{"formula": "tetragonal KNi2Ge2", "sg": "I4/mmm", "case": "(001) surface plane, alternate slab termination, spin-restricted", "xc": "r2SCAN+rVV10", "surface formation energy [J/m^2]": 0.7}
{"formula": "Na2MnTeO6", "sg": "R3", "xc": "r2SCAN+U", "ρ_calc [g/cm^3]": 4.50, "energy relative to competing phases [meV per atom]": 8}
{"formula": "rhombohedral NaN3", "case": "at a pressure of 2.5 GPa", "xc": "DFT-PBEsol", "lowest Γ-point phonon frequency excluding acoustic modes (imaginary reported as negative) [1/cm]": 136.9}
{"formula": "cubic RuRhAgAl", "sg": "F-43m", "xc": "DFT-PBE", "calculated E_gap [eV]": 0.0}
{"formula": "orthorhombic Cu2SiO3", "sg": "Cmc2_1", "xc": "PBE+U", "remark": "doubtful", "orientationally averaged effective hole mass (harmonic average) [m_e]": 2.056}
{"formula": "tetragonal Ni2Ir2Pt", "sg": "I4/mmm", "xc": "DFT (r2SCAN)", "largest atomic magnetic moment [μB]": 0.72, "magnetic polarization J [T]": 0.00, "magnitude of the spin polarization at the Fermi level [%]": 0.0}
{"formula": "β-SbBr3", "experiment": "SbBr3 (phase not stated): formation enthalpy = -0.649 eV/atom (298 K)", "xc": "r2SCAN+D4", "formation energy [eV/atom]": -0.7}
{"formula": "Nd3Au3Sb4", "sg": "I-43d", "xc": "r2SCAN+rVV10", "formation energy [eV/atom]": -1.0}
{"formula": "orthorhombic ZrTiW", "sg": "Imma", "xc": "DFT-PBE", "volume per atom [Å³/atom]": 19}
{"formula": "orthorhombic Y2Co2Ga", "sg": "Immm", "xc": "DFT (r2SCAN)", "volume per atom [Å³/atom]": 19}
{"formula": "rhombohedral HfZrC2", "sg": "R-3m", "case": "(10-10) surface plane, 3.8 Å thick", "xc": "DFT-PBE", "remark": "doubtful: it includes the strain energy of another functional's geometry", "surface formation energy [J/m^2]": 2.8}
{"formula": "tetragonal LiTi4CuAs2", "sg": "I4/mcm", "xc": "DFT (r2SCAN)", "remark": "the magnetic order is undecided", "largest atomic magnetic moment [μB]": 0.69, "magnetic polarization J [T]": 0.00, "magnitude of the spin polarization at the Fermi level [%]": 0.0, "magnetic energy difference ΔE = E_other − E_FM (lowest-energy other order) [meV per magnetic atom]": -3}
{"formula": "orthorhombic YSi", "sg": "Pnma", "xc": "PBEsol, quasi-harmonic to first order", "α_L (directional mean, 300 K, PBEsol) [ppm/K]": 8.1, "average α_L (PBEsol, 300–1000 K) [ppm/K]": 8.7, "PBEsol Grüneisen parameter γ at 300 K": 1.14, "α_V B_T (300 K, PBEsol) [MPa/K]": 1.84}
{"formula": "cubic TaNb3Ru4Sb4", "sg": "P-43m", "xc": "DFT-PBEsol", "orientationally averaged effective hole mass (harmonic average) [m_e]": 0.662, "modulus of rigidity (Hill average) [GPa]": 72.47, "modulus of elasticity (Hill average) [GPa]": 192.7, "highest Γ-point phonon frequency of the simulation cell [1/cm]": 255.7, "TaRuSb–NbRuSb mixing energy (F-43m endmembers as reference) [meV per atom]": -0.758, "Poisson's ratio (Voigt–Reuss–Hill average)": 0.330}
{"formula": "rhombohedral TaVWC2", "sg": "R3m", "xc": "DFT-PBEsol", "basal-plane resistivity scaling figure of merit (ρ_0λ) [10⁻¹⁶ Ω m²]": 8.903, "out-of-plane (c-axis) ρλ product [10⁻¹⁶ Ω m²]": 6.447, "Poisson's ratio (Voigt–Reuss–Hill average)": 0.280, "isotropic aggregate V_P [km s⁻¹]": 6.275, "polycrystalline shear wave velocity [km s⁻¹]": 3.470, "Debye temperature from elastic constants [K]": 513.6}
{"formula": "Nb5Si3B", "sg": "P63/mcm", "xc": "DFT (r2SCAN)", "ρ_calc [g/cm^3]": 6.99, "energy relative to competing phases [meV per atom]": -6, "E_coh per atom [eV/atom]": 6.57, "density of states at the Fermi level [per eV per atom]": 0.46}